Simulation summary

compound & symmetry & system & functional & remark & result \\
\hline
Fr2CaI2Cl2 & I4/mmm, tetragonal & - & r2SCAN+rVV10 & - & convex hull distance ΔE_hull 0.0 meV atom⁻¹; crystal density 4.69 g/cm3; energy of formation including the spin-orbit interaction -2.209 eV atom⁻¹ \\
BiMg2O4 & Fd-3m, cubic & - & DFT (r2SCAN) & - & magnitude of m_s(O) with SOC 0.16 μB \\
In2Ti2O7 & C2/m, monoclinic & Nb incorporated on the Ti sublattice & hybrid DFT (HSE06) & further charges may be stable & trap level E_t − E_v (+1/0) 4.25 eV; trap depth E_c − E_t (+1/0) 0.61 eV \\
Hf2As & Pnma, orthorhombic & - & DFT (r2SCAN) & - & reflectivity (450 nm) 45 %; reflectivity (550 nm) 49 %; reflectivity (633 nm) 52 %; reflectivity (650 nm) 52 % \\
ZnScTlSSe3 & P1, triclinic & - & SevenNet-l3i5 (machine-learned potential) & - & bulk elastic modulus 22 GPa \\
Ru3Ag2Co7 & P3m1, trigonal & - & PBEsol+DMFT & - & largest lasting magnetic moment of any d shell in the paramagnetic regime 1.007 μB; highest instantaneous on-site magnetic moment of the d electrons 1.678 μB; effective mass enhancement 2.247 \\
KCo2As2 & I4/mmm, tetragonal & - & DFT (r2SCAN) & - & plasma energy 3.14 eV; rms band velocity at the Fermi level 4.55 ×10⁵ m/s; resistivity–mean free path product (ρλ) 23.3 ×10⁻¹⁶ Ω m²; lowest free-carrier plasma energy 1.40 eV; highest plasma frequency ω_p in any direction 3.72 eV; best-axis ρλ 16.6 ×10⁻¹⁶ Ω m² \\
CoGa3 & P42/mnm, tetragonal & (100) surface, terminated by a half layer of Ga over CoGa2 & DFT (r2SCAN) & - & surface formation energy 1.3 J m⁻² \\
β-Si3N4 & - & defect pair of C incorporated on the N sublattice and P incorporated on the Si sublattice & PBE0 & some electrons of C_N–P_Si(-4) may be the host's own; C_N–P_Si(-4) may not be converged; some electrons of P_Si(-3) may be the host's own & pair binding energy ((C_N–P_Si)′′′′ formed from C_N′ + P_Si′′′, positive if bound) -1.22 eV \\
CaY2Au6 & P6/mmm, hexagonal & - & DFT (r2SCAN) & - & Im ε_inter at ħω = 3 eV 5.9; Im ε_inter at ħω = 5 eV 5.8 \\
a-Se0.53Ge0.38In0.09 & - & - & r2SCAN+rVV10 & a learned potential made the glass & phonon heat capacity C_v(500 K) in the harmonic approximation 0.307 J/g·K; phonon heat capacity C_v(600 K) in the harmonic approximation 0.309 J/g·K \\
AgAl2O3I & Cm & - & DFT (PBEsol) & without LO-TO splitting & highest phonon wavenumber at q = 0 (without LO–TO splitting) 861 cm^-1 \\
MgInGaTe4 & I-4, tetragonal & - & r2SCAN shifted to the HSE06 gap+SOC & - & calculated absorption onset energy minus bandgap 0.06 eV; absorption threshold for vertical transitions at α = 10 μm⁻¹ 2.50 eV; α_dir(589 nm) 2.5 per μm; theoretical maximum power conversion efficiency of a 0.5 μm thick solar cell from direct absorption 23.1 % \\
Ce2VWN6 & P21/c, monoclinic & - & DFT (r2SCAN) & - & electron occupation of the 5d subshell per cerium atom 1.5; occupied Ce 5d band center relative to the Fermi level -4.17 eV; electron occupation of the 4f subshell per cerium atom 1.0; occupied Ce 4f band center relative to the Fermi level -2.03 eV; electron occupation of the 3d subshell per vanadium atom 3.1; occupied V 3d band center relative to the Fermi level -3.96 eV \\
Pd5AuGa6 & Cmmm, orthorhombic & - & DFT (r2SCAN) & - & Pd-4d N(E_F) per eV per Pd atom 0.21; Au-5d N(E_F) per eV per Au atom 0.097; Ga-4s N(E_F) per eV per Ga atom 0.083; Ga-4p N(E_F) per eV per Ga atom 0.26 \\
BiB2S4 & P4/nnc & - & DFT (r2SCAN) & - & ε_∞ (r2SCAN) 7.14 \\
CdI2-type TiCl2 & P-3m1, trigonal & (11-21) surface, terminated by a half layer of Cl over a half layer of Ti, a half layer of Cl and Cl & r2SCAN+U+rVV10 & - & Δz of surface Cl (positive away from the slab center) 0.05 Å \\
FeNiGe & P-62m, hexagonal & - & HSE12 & - & calculated electronic band gap 0.0 eV \\
TiNb2RuN4 & P-3m1, trigonal & - & DFT (PBEsol) & - & enthalpy of formation -0.9 eV atom⁻¹ \\
benjaminite (Ag3Bi7S12) & - & - & DFT (r2SCAN) & - & sulfur 3p band centre (filled states only, valence band top at zero) -2.93 eV \\
Rb2TlNi3F12 & R-3m, rhombohedral & - & r2SCAN+U & - & calculated electronic band gap 0.0 eV \\
C12H24CaCl2N6O7 & C2, monoclinic & - & r2SCAN and r2SCAN+rVV10 & - & high-frequency dielectric constant ε_∞ 2.55; refraction index 1.60; birefringence 0.115; R (below E_g) 0.053; electronic polarizability volume 40.1 Å³ per formula unit; ω_LO,max 3691 cm^-1 \\
GaAl(BO3)2 & R-3, rhombohedral & conduction-band electrons & r2SCAN+SOC & - & maximum PF/τ at 300 K 7.0 ×10¹⁰ W/(m K² s); maximum PF/τ at 600 K 18 ×10¹⁰ W/(m K² s); maximum PF/τ at 900 K 28 ×10¹⁰ W/(m K² s) \\
HfRhAu2 & P4/mmm, tetragonal & - & SCAN & - & enthalpy of formation -0.6 eV atom⁻¹ \\
Ca3PtO4 & I4/mmm, tetragonal & - & DFT (PBEsol) & - & polycrystalline shear modulus in the Voigt-Reuss-Hill approximation 36.04 GPa; VRH-averaged elastic modulus E 98.17 GPa; C11 323.1 GPa; C12 154.9 GPa; C13 13.51 GPa \\
Sc2CoAl4Si2 & I4/mmm, tetragonal & - & DFT (r2SCAN) & - & electrical resistivity along the a axis at 300 K 16 μΩ·cm; resistivity parallel to c at 300 K 45 μΩ·cm \\
Sm11Ni4In9 & Cmmm, orthorhombic & - & DFT (r2SCAN) & - & distance between the nearest samarium and nickel atoms 2.78 Å; distance between the nearest nickel and indium atoms 2.96 Å; distance between the nearest samarium and indium atoms 3.19 Å \\
Sc5Bi3S & P63/mcm, hexagonal & - & DFT (r2SCAN) & - & electron occupation of the 3d subshell per scandium atom 2.0; occupied Sc 3d band center relative to the Fermi level -2.08 eV; electron occupation of the 6s subshell per bismuth atom 1.7; occupied Bi 6s band center relative to the Fermi level -11.75 eV; electron occupation of the 6p subshell per bismuth atom 3.9; occupied Bi 6p band center relative to the Fermi level -3.37 eV \\
Au5In2 & C2/m, monoclinic & - & DFT (r2SCAN) & - & electron occupation of the 5d subshell per gold atom 9.7; occupied Au 5d band center relative to the Fermi level -4.70 eV; electron occupation of the 5s subshell per indium atom 1.4; occupied In 5s band center relative to the Fermi level -5.72 eV; electron occupation of the 5p subshell per indium atom 2.3; occupied In 5p band center relative to the Fermi level -3.93 eV \\
Ni3Ti-type TiPt3 & - & - & DFT (r2SCAN) & - & elastic tensor component C11 428 GPa; elastic tensor component C12 181 GPa; elastic tensor component C13 167 GPa; elastic tensor component C33 441 GPa; elastic tensor component C44 94.9 GPa \\
MoCr5AlGa & Pmm2, orthorhombic & biaxial ε_∥ = +1.2%, (001) plane & DFT (r2SCAN) & - & mean density of states in a window of roughly ±0.2 eV centred on E_F 0.646 states/eV per atom; elastic strain energy 4.839 meV atom⁻¹; avg. in-plane stress (+ = tension) 5.289 GPa \\
P42/mnm TaO2(100) on R-3m RbHoS2(10-14) & - & - & r2SCAN+rVV10 & - & d_min (film–substrate) 2.25 Å; potential step due to the interface dipole 1.91 eV \\